Simulation summary

r²SCAN run on monoclinic C9Fe4La7 (space group C2/m) finished: largest spin moment within a sphere = 1.59 μB
r²SCAN+U run on monoclinic AlKMnO4 (space group P2/m) finished: largest spin moment within a sphere = 2.66 μB
r²SCAN+U run on β-RbMnCl3·2H2O finished: largest spin moment within a sphere = 4.25 μB
r²SCAN+U run on α-NiO6PbSe2 finished: largest spin moment within a sphere = 1.71 μB, mean spin splitting in the top 1 eV of filled states = 0.011 eV, mean spin splitting in the bottom 1 eV of empty states = 0.012 eV, best other order less best altermagnet = 0.6 meV per magnetic atom
r²SCAN run on tetragonal AgLaY4 (space group P4/mmm) finished: largest spin moment within a sphere = 0.30 μB
r²SCAN run on monoclinic Fe3Ge5La2 (space group C2/m) finished: largest spin moment within a sphere = 2.63 μB, best other order less best altermagnet = -57 meV per magnetic atom
r²SCAN+rVV10 run on monoclinic Hf2Na2PuSe6 (space group C2/m) finished: largest spin moment within a sphere = 5.00 μB
r²SCAN run on double perovskite Gd2MgO6Ti finished: largest spin moment within a sphere = 6.85 μB, best other order less best altermagnet = -0.7 meV per magnetic atom